PbHg4SeTe4 (space group R3m) by DFT-PBEsol → conventional cell volume (hexagonal axes) 1064 Å³, number of formula units Z 3
TlGa4AlSb6 (space group P3m1) by DFT (r2SCAN) → conventional cell volume 363.4 Å³, number of atoms in the cell 12
Zr2MnIr2NiAl2 (space group P-4m2) by DFT-PBEsol → conventional cell volume (Z = 1) 118.0 Å³, volume per atom 14.75 Å³
Rb2PbO3 (space group Cmcm) by DFT-PBE → conventional cell volume 514.8 Å³, number of atoms in the cell 24, volume per atom 21.45 Å³
Tl2PuTe2O8 (space group P-1) by r²SCAN+rVV10 → conventional cell volume 459.2 Å³, number of formula units Z 2
PdCoNiSn4 (space group P1) by MACE-MPA-0 (machine-learned potential) → conventional cell volume 133.3 Å³, number of atoms in the cell 7, volume per atom 19.05 Å³
CeZrNi4 (space group F-43m) by PET-OMat-S (machine-learned potential) → conventional cell volume 355.3 Å³, number of atoms in the cell 24, volume per atom 14.80 Å³
Na3H2At (space group I4/mmm) by MS-PBEl → conventional cell volume (Z = 2) 267.0 Å³
Li4BeO3 (space group C2221) by DFT (r2SCAN) → conventional cell volume (32 atoms) 245.8 Å³
TiPb (space group Cmcm) by DFT (r2SCAN) → conventional cell volume (8 atoms) 175.5 Å³
RhPtBi4 (space group Cm) by DFT (r2SCAN) → conventional cell volume (12 atoms) 312.7 Å³, volume per atom 26.06 Å³
VP2Se6 (space group R3) by r²SCAN+rVV10 → conventional cell volume (hexagonal axes, Z = 3) 660.7 Å³
Na2Te5 (space group C2/m) by DFT (r2SCAN) → conventional cell volume 479.7 Å³, number of formula units Z 2
KPt4Ge2 (space group Cmmm) by DFT (r2SCAN) → conventional cell volume 256.1 Å³, number of formula units Z 2
K4AuHCl2 (space group P2/m) by PBEsol+D3 → conventional cell volume (8 atoms) 238.0 Å³
TiSiC2 (space group P-4m2) by DFT (r2SCAN) → conventional cell volume (Z = 2) 93.74 Å³, volume per atom 11.72 Å³